Calculated properties

| Crystal | Symmetry | Case | Theory | n-type Schottky barrier height on GaN(10$\bar{1}$0) (r2SCAN+rVV10 with HSE06 band edges) [eV] | Φ$_{Bp}$ at the GaN(10$\bar{1}$0) interface (r2SCAN+rVV10, HSE06 band edges) [eV] |
|---|---|---|---|---|---|
| HfZr2N | Cmc21 | partner: GaN(10-10), face: (0 2 1) | r2SCAN+rVV10 with HSE06's edges | 1.21 | 2.04 |